Simulation summary

* MgZr3As (Pm-3m, No. 221): MACE-MPA-0 (machine-learned potential) unit cell volume (5 atoms) 128.0 Å³
* Sr3TaO4(PO4) (R3m, No. 160): r2SCAN+rVV10 cell volume (hexagonal axes) 551.1 Å³, number of atoms in the cell 39
* Al6SbAs5 (P3m1): GFN1-xTB (tight binding) conventional cell volume 267.1 Å³, number of formula units Z 1, volume per atom 22.26 Å³
* La12Bi3TaO28 (C2/m, No. 12): r2SCANh conventional cell volume (88 atoms) 1381 Å³
* TaNb2CN2 (Cm, No. 8): PET-OMat-S (machine-learned potential) volume of the unit cell 134.9 Å³, number of formula units Z 2
* Fe8Co3Pt (I4/mmm, No. 139): r²SCAN unit-cell volume 287.3 Å³, number of formula units Z 2
* Sr3Sc2ZrO9 (P-3m1, No. 164): GGA-PBEsol unit cell volume 206.5 Å³, number of formula units Z 1
* Th3Os2Ir2Si4 (Immm, No. 71): r²SCAN conventional cell volume 422.6 Å³, number of formula units Z 2